[r²SCAN] Na3BeO3 (space group P21/c): magnetic moment per formula unit = 1.00 μB
[r²SCAN] Cs₂MgMn₂Te₄ (space group No. 134): magnetic moment per formula unit = 0.00 μB
[r²SCAN] Hf₃FeGa₃Ge₂ (space group No. 189): magnetic moment per formula unit = 0.00 μB
[r²SCAN] LuNpS2 (space group R-3m): magnetic moment per formula unit = 4.6 μB
[r2SCAN+U] MnPdF₄ (space group No. 3): total magnetic moment = 3.0 μB/formula unit
[HSE] CaHgB₄O₈ (space group No. 2): magnetic moment per formula unit = 0.00 μB
[r²SCAN] maghrebite (MgAl₂(AsO₄)₂(OH)₂·8H₂O): total magnetic moment = 0.00 μB per formula unit
[GGA-PBEsol] ScCoPdIn (space group F-43m) (remark: other calculations of this phase find no net moment): total spin moment per formula unit = 0.85 μB
[r2SCAN+rVV10] Ti2SiO6 (space group P-1): net moment = 0.00 μB/formula unit
[HSE] SrAg₂SnS₄ (space group No. 23): magnetic moment = 0.00 μB/formula unit
[HSE] MnVO₄ (space group No. 74): total spin moment = 0.00 μB per formula unit
[HSEsol] In17TaSb6S36 (space group Pm): magnetic moment = 0.00 μB/formula unit
[r2SCAN+rVV10] cubic VC: net magnetic moment = 0.00 μB per formula unit
[r2SCAN+U] La₂NiPuO₈ (space group No. 2): magnetic moment = 2.00 μB per formula unit
[r²SCAN] Dy3Pt5Ga6 (space group Pmmn) (remark: 4f moments left out): total spin moment = 0.00 μB/formula unit
[r2SCAN+U+rVV10] rosiaite-type MnSb₂O₆: net magnetic moment = 0.00 μB/formula unit
[HSE] MnSe (space group No. 194) (remark: not the ground state; doubtful: it relaxed to a cell whose proportions differ from the given one's by over 8%): magnetic moment = 5.0 μB per formula unit
[r2SCAN+rVV10] double perovskite LiBa2ReO6 (space group Fm-3m): net magnetic moment = 0.00 μB per formula unit
[r2SCAN+rVV10] Ba₂NpSnS₆ (space group No. 14): total magnetic moment per formula unit = 3.0 μB
[r²SCAN] Ba₂ReNiO₆ (space group No. 225): magnetic moment per formula unit = 3.0 μB
[GGA-PBE] HgInAsTe (space group No. 160): net magnetic moment = 0.00 μB per formula unit
[BEEF-vdW] Fe₃Co₂ (space group No. 164) (remark: another spin order may be lower): magnetic moment = 11.36 μB/formula unit
[GGA-PBE] MoMn (space group No. 166) (remark: not the ground state): magnetic moment = 1.53 μB per formula unit
[r2SCAN+rVV10] Hf₃TaAs₂Te₃ (space group No. 160): magnetic moment = 0.00 μB/formula unit